DFT results

crystal, space group, system, theory, remark, net spin moment [μB per atom]
LaCoNiP2, "I-4m2, tetragonal", "(100) surface plane, 5.7 Å thick layer", DFT (r2SCAN), doubtful, 0.03
Cu2AsS4, "I-42m, tetragonal", -, DFT (r2SCAN), -, 0.09
YMgInS4, P4122, -, r2SCAN+rVV10, -, 0.00
Ni5Pt3, "Cmmm, orthorhombic", -, DFT (r2SCAN), -, 0.68
CsCuAm2S4, "Cmcm, orthorhombic", -, r2SCAN+rVV10, -, 1.50
VAg2, "Cmcm, orthorhombic", -, DFT (r2SCAN), not the ground state, 0.87
LaCo2SiP, "I4mm, tetragonal", -, DFT (r2SCAN), -, 0.31
C15 PrFe2, "Fd-3m, cubic", -, DFT (r2SCAN), 4f moments left out, 1.37
Li2FeF4, "P4/mmm, tetragonal", -, r2SCAN+U, -, 0.00
CoW2Cl10, Cc, -, r2SCAN+U+rVV10, -, 0.08
TaFe2Ni, "P4/mmm, tetragonal", -, DFT (r2SCAN), -, 0.72
Rb3FeSe4, "C2, monoclinic", -, r2SCAN+rVV10, -, 0.00
Na2CuHgCl6, "P1, triclinic", -, r2SCAN+U+rVV10, -, 0.00
Bi3TeS2, "P-3m1, trigonal", -, vdW-DF-cx, -, 0.00
Hf2Ta2Rh, "I4/mmm, tetragonal", -, DFT (r2SCAN), -, 0.00
Ba2MnUO6, "Fm-3m, cubic", -, r2SCAN+U, -, 0.50
K2Ag2PuS4, C2/m, -, DFT (r2SCAN), -, 0.00
orthorhombic LaLuO3, -, -, hybrid DFT (HSE06), -, 0.00
Ti2Fe2Rh2ZnAl, P-4m2, -, DFT-PBEsol, -, 0.04
Al2Te3, "Cc, monoclinic", -, hybrid DFT (HSE06), -, 0.00
HfWN2, "Pnma, orthorhombic", -, DFT (r2SCAN), -, 0.00
Li2Ni3Zn4, "P-3m1, trigonal", -, DFT (r2SCAN), -, 0.00
MnV2O6, "C2/c, monoclinic", -, r2SCAN+U, -, 0.56
RbUOS2, "P21/m, monoclinic", -, r2SCAN+rVV10, -, 0.00